According to r2SCAN, orthorhombic B4Ti3Zr (space group #25) has a volume of the unit cell of 90.97 Å³ and a number of formula units Z of 1.